First-principles data

1. CaGeSeO6 (space group P-31c), at 300 K: r2SCAN cubic forces at classical thermal displacements percent of harmonic 11, four phonon percent of heat carrying phonons scattering 3, tunnelling percent of conductivity 3
2. InGeSe (space group R-3m), at 600 K: r2SCAN+rVV10 cubic forces at classical thermal displacements percent of harmonic 24, four phonon percent of heat carrying phonons scattering 21, tunnelling percent of conductivity 1